Computed values

When the (10-11) surface of LaFe3(BO3)4 in R32 (on: anion) is calculated with r2SCAN+U, the adsorption energy of H on an anion is -1.10 eV.